Simulation summary

orthorhombic lithium disilicate [Ccc2, no. 37], ion: Li, by: vacancy
functional: the learned potential PET-MAD (on structures that it relaxed and DFT didn't)
activation energy for Li vacancy hopping (machine-learned force field): 0.40 eV

tetragonal lithium hydroxide [P4/nmm, no. 129], ion: Li, by: vacancy
functional: the learned potential PET-MAD (on structures that it relaxed and DFT didn't)
activation energy for Li vacancy hopping (machine-learned force field): 0.38 eV
activation energy for lithium migration in all three dimensions by the vacancy mechanism, from a machine-learned interatomic potential: 0.40 eV